Compound & Space group & Theory & Result \\
\hline
Ta2Ir2AlSb & I-42d & PET-MAD-S 1.6 (machine-learned potential) & unit-cell volume 456.8 Å³; number of atoms in the cell 24 \\
VRuHf2O8 & Cmm2, orthorhombic & MACE-MPA-0 (machine-learned potential) & unit-cell volume 282.2 Å³; number of atoms in the cell 24 \\
Co2NbB & Pnma, orthorhombic & r2SCAN & unit-cell volume 169.9 Å³; number of atoms in the cell 16 \\
Fe3W2Nb2 & P6/mmm, hexagonal & r2SCAN & unit-cell volume 101.6 Å³; number of formula units Z 1; volume per atom 14.51 Å³ \\